First-principles data

Task: estimate the r²SCAN result for Sr2Sn2AsP [P4mm].
Answer: superconducting energy gap 0.26 meV, superconducting gap spread 68 %, London penetration depth λL 62 nm, coherence length 390 nm, renormalized Sommerfeld coefficient γ0(1 + λep) 6.7 mJ/(K² mol of formula units) and total DOS at the Fermi level (both spins) 0.29 per eV per atom

Task: estimate the r²SCAN result for RhGa4Al [I4/mcm].
Answer: superconducting energy gap 0.98 meV, superconducting gap spread 36 %, London penetration depth λL 65 nm, coherence length 60 nm, renormalized Sommerfeld coefficient γ0(1 + λep) 10 mJ/(K² mol of formula units) and total DOS at the Fermi level (both spins) 0.39 per eV per atom

Q: What does PBEsol + spin-orbit coupling give for Sc4PdPt2Zn [R-3m]?
A: The superconducting energy gap is 0.12 meV, the London penetration depth λL is 62 nm, the coherence length is 460 nm, the renormalized Sommerfeld coefficient γ0(1 + λep) is 17 mJ/(K² mol of formula units), the total DOS at the Fermi level (both spins) is 0.59 per eV per atom and the ωp is 3.9 eV.

Task: estimate the r²SCAN result for Ta5Si [Cmmm].
Answer: superconducting energy gap 0.074 meV, London penetration depth λL 63 nm, coherence length 840 nm, renormalized Sommerfeld coefficient γ0(1 + λep) 10 mJ/(K² mol of formula units), total DOS at the Fermi level (both spins) 0.51 per eV per atom and ωp 3.8 eV

Task: estimate the r²SCAN result for Al5Ge [Cmmm].
Answer: superconducting energy gap 0.66 meV, superconducting gap spread 44 %, London penetration depth λL 24 nm, coherence length 260 nm, renormalized Sommerfeld coefficient γ0(1 + λep) 8.9 mJ/(K² mol of formula units) and total DOS at the Fermi level (both spins) 0.37 per eV per atom

Task: estimate the PBEsol + spin-orbit coupling result for ScPtGe [Pnma].
Answer: superconducting energy gap 0.064 meV, London penetration depth λL 66 nm, coherence length 1100 nm, renormalized Sommerfeld coefficient γ0(1 + λep) 3.8 mJ/(K² mol of formula units), total DOS at the Fermi level (both spins) 0.38 per eV per atom and ωp 3.6 eV

Task: estimate the r²SCAN result for Nb4GaC2 [R-3m].
Answer: superconducting energy gap 0.14 meV, superconducting gap spread 50 %, London penetration depth λL 54 nm, coherence length 510 nm, renormalized Sommerfeld coefficient γ0(1 + λep) 11 mJ/(K² mol of formula units) and total DOS at the Fermi level (both spins) 0.45 per eV per atom

Q: What does PBEsol + spin-orbit coupling give for Li3Hg [Fm-3m]?
A: The superconducting energy gap is 0.32 meV, the superconducting gap spread is 33 %, the London penetration depth λL is 41 nm, the coherence length is 300 nm, the renormalized Sommerfeld coefficient γ0(1 + λep) is 6.9 mJ/(K² mol of formula units) and the total DOS at the Fermi level (both spins) is 0.42 per eV per atom.